First-principles data

Calculations on rhombohedral RbS2Y [R-3m] with GW (G₀W₀@PBE) yield a calculated lowest direct bandgap of 4.392 eV.
With r2SCAN+rVV10, we obtain for monoclinic K2S3Ti [C2/c] an atomic volume of 25.9 Å³ per atom.
With PET-OMat-S (machine-learned potential), we obtain for trigonal AsGaInN [P3m1] an E_form of 0.18 eV atom⁻¹.
With DFT-r2SCAN, we obtain for AgCuAl [F-43m] a wavenumber of the lowest-lying optical phonon at the Brillouin zone centre (negative if imaginary) of 168.7 cm-1, an electron-phonon coupling constant λ of 0.517 and an electronic mean free path ℓ at 300 K of 11.80 nm.
Calculations on orthorhombic CaHf2O6Pd [Cmmm] (temperature: 300) with Boltzmann equation in PET-MAD, on a structure that the potential relaxed and DFT didn't yield an average lattice thermal conductivity at 300 K from the Boltzmann transport equation with a machine-learned potential of 6.90 W m⁻¹ K⁻¹, a maximum directional lattice thermal conductivity κ_lat at T = 300 K (BTE with MLIP force constants) of 9.40 W m⁻¹ K⁻¹, a smallest principal value of the MLIP-based BTE lattice thermal conductivity tensor at 300 K of 4.52 W m⁻¹ K⁻¹, a lattice thermal conductivity anisotropy ratio κ_max/κ_min at 300 K (BTE, machine-learned potential) of 2.08, a κL,avg (300 K, isotopically pure, BTE, MLIP) of 6.94 W m⁻¹ K⁻¹ and a mean ratio of phonon linewidth to phonon frequency at 300 K from the Boltzmann equation with MLIP force constants of 3.1 %.
With HSE06 with spin-orbit coupling, we obtain for BiF5 [I4/m] a HSE06 spin splitting at the conduction band minimum of 0.000 meV, a bandgap calculated using HSE06 with SOC of 3.92 eV, a HSE06 spin splitting at the valence band maximum of 0.000 meV, an αR (CBM, HSE06) of 0.00 eV Å, a HSE06 Rashba coefficient αR at the VBM of 0.00 eV Å and a HSE06 lowest direct band gap minus fundamental band gap, both including spin–orbit coupling of 0.26 eV.
Calculations on InGa3AlP2As3 [Cm] with DFT-PBEsol yield a hole effective mass (harmonic mean over directions) of 0.146 m_0 and an alloy formation enthalpy from the Cm parent compounds In4AlP2As3 and Ga4AlP2As3 of 5.899 meV atom⁻¹.
Calculations on trigonal BrCsIK [P3m1] with DFT-PBE yield a net magnetic moment μ of 0.00 μ_B/atom.
With r2SCAN+U, we obtain for MnCrBr6 [Fdd2] a net magnetic moment μ of 0.88 μ_B/atom.
With r2SCAN+rVV10, we obtain for monoclinic BrCl2IPd2 [Pc] an atomic volume of 25.2 Å³ per atom.
With r2SCAN+rVV10, we obtain for tetragonal FI2In [I4/m] a ρ_calc of 3.66 g/cm^3, an energy above the convex hull of competing phases of 145 meV atom⁻¹ and a cohesive energy (E_coh) of 2.82 eV atom⁻¹.
Calculations on LiPtIn2 [Fm-3m] with DFT-PBE yield a calculated bandgap energy of 0.00 eV.
Calculations on Na2FeP [P4/nmm] with DFT-r2SCAN yield a bulk elastic modulus of 23 GPa.
With DFT-r2SCAN, we obtain for W6Fe7 [R-3m] an atomic volume of 13.2 Å³ per atom.
Calculations on TlGe2Te3 [C2/m] with HSEsol yield a net magnetic moment μ of 0.00 μ_B/atom.
Calculations on Al2PSb [P-4m2] (-1% uniaxial strain along [100]) with DFT-PBEsol yield a VRH shear modulus G of 36.00 GPa, a VRH Young's modulus of 91.98 GPa, a strain energy per atom of 0.763 meV atom⁻¹, a stress along the uniaxial loading direction (positive for tension) of -1.000 GPa and a Voigt-Reuss-Hill Poisson ratio ν_VRH of 0.277.